DFT results

| crystal | symmetry | method | result |
|---|---|---|---|
| hexagonal Ba<sub>2</sub>CuSe<sub>3</sub> (barium copper selenide) | P-6 | GGA-PBEsol | unit cell volume 231.0 Å³; number of atoms in the cell 6; volume per atom 38.50 Å³ |
| tetragonal Sc-Pd-Au compound ScPd<sub>2</sub>Au | P4/mmm | LDA | unit cell volume 61.56 Å³; number of atoms in the cell 4 |
| orthorhombic Gd-Cu compound GdCu | Cmcm | r²SCAN | unit cell volume (Z = 4) 175.9 Å³ |
| tetragonal MgLiAgTiSe<sub>4</sub> | I-4 | SOGGA | unit cell volume (Z = 2) 391.4 Å³ |
| rhombohedral ordered Sn<sub>0.3</sub>Ge<sub>0.1</sub>Si<sub>0.6</sub> | R3m | r²SCAN | unit cell volume (hexagonal axes) 735.7 Å³; number of atoms in the cell 30; volume per atom 24.52 Å³ |
| monoclinic NbSeBr<sub>3</sub> | P2/c | r²SCAN+rVV10 | unit cell volume 566.0 Å³; number of atoms in the cell 20 |
| tetragonal KLi<sub>2</sub>F<sub>3</sub> (potassium lithium fluoride) | I4/mmm | LDA | unit cell volume 129.1 Å³; number of formula units Z 2 |
| orthorhombic Mo-Re compound Mo<sub>2</sub>Re | Fmmm | GGA-PBEsol | unit cell volume 181.1 Å³; number of atoms in the cell 12; volume per atom 15.09 Å³ |